First-principles data

Calculations on WIr2 (space group Pnma) with r2SCAN yield a conventional cell volume (Z = 4) of 175.6 Å³.
Calculations on MgCuO2 (space group Cmme) with r2SCAN yield a conventional cell volume (16 atoms) of 149.1 Å³.